Simulation summary

Calculations on ZnAu2Pt (space group P4/mmm, No. 123) with MACE-MPA-0 (machine-learned potential) yield a unit cell volume (Z = 1) of 65.62 Å³. Calculations on Al6Ga2Mg (space group C2/m, No. 12) with r²SCAN yield a volume of the unit cell (18 atoms) of 300.2 Å³. Calculations on PbSn2Ti3Zr3 (space group P-62m, No. 189) with r²SCAN yield a cell volume (Z = 1) of 189.9 Å³. Calculations on Bi4Sc5Se (space group I4/mmm, No. 139) with PBEsol yield a conventional cell volume (20 atoms) of 498.5 Å³. With PBEsol, we obtain for LaBrI2 (space group P21/m, No. 11) a volume of the conventional unit cell of 280.3 Å³ and a number of atoms in the cell of 8. Calculations on GeSi3 (space group P3m1) with PBE yield a cell volume of 84.52 Å³ and a number of atoms in the cell of 4. With r²SCAN, we obtain for Ni3MgP2 (space group C2/m, No. 12) a cell volume of 448.6 Å³, a number of atoms in the cell of 36 and a volume per atom of 12.46 Å³. With PBEsol, we obtain for ZnNaCs2F6 (space group Fm-3m, No. 225) a cell volume (40 atoms) of 654.2 Å³.